Computed values

DFT-PBEsol gives rhombohedral AlScBi<sub>2</sub>O<sub>6</sub> (R3, rhombohedral) a unit-cell volume (hexagonal axes, 30 atoms) of 367.3 Å³.
DFT-PBEsol gives In3GaSe4 (I-42m) a unit cell volume of 415.3 Å³, a number of formula units Z of 2 and a volume per atom of 25.96 Å³.
SevenNet-l3i5 (machine-learned potential) predicts that rhombohedral V<sub>4</sub>HfC<sub>5</sub> (R-3m, rhombohedral) has a unit cell volume (hexagonal axes) of 290.1 Å³, a number of atoms in the cell of 30 and a volume per atom of 9.669 Å³.
DFT-PBE gives hexagonal CuTa (P-6m2, hexagonal) a volume of the unit cell (2 atoms) of 31.39 Å³.